With HSE06 hybrid DFT, we obtain for monoclinic Sc3Au2Zn2Ge2 (Cm, no. 8) a volume of the unit cell of 326.0 Å³ and a number of atoms in the cell of 18.

Calculations on YCd2SbO6 (R3) with HSE06 hybrid DFT yield a volume of the unit cell (hexagonal axes, 30 atoms) of 400.2 Å³.

Calculations on Cs3Sr2PbCl9 (P-3m1) with r2SCAN meta-GGA yield a volume of the unit cell of 548.6 Å³ and a number of formula units Z of 1.

With GGA-PBE, we obtain for monoclinic KBaPt2P2 (P2_1, no. 4) a volume of the unit cell (12 atoms) of 281.5 Å³.

With r2SCAN+rVV10, we obtain for rhombohedral CsCrF7 (R3, no. 146) a volume of the unit cell (hexagonal axes) of 402.6 Å³ and a number of atoms in the cell of 27.

Calculations on trigonal In2AlNSb2 (P3m1, no. 156) with PET-OMat-S (machine-learned potential) yield a volume of the unit cell of 160.4 Å³ and a number of formula units Z of 1.

Calculations on rhombohedral CsHoTe2 (R-3m, no. 166) with GGA-PBE yield a volume of the unit cell (hexagonal axes, 12 atoms) of 476.6 Å³.

With r2SCAN meta-GGA, we obtain for MgTiIn (Pmmn) a volume of the unit cell (Z = 2) of 121.4 Å³.